First-principles data

* monoclinic Br5CPr3 (space group C2/m): r²SCANh formation energy from the elements -1.86 eV per atom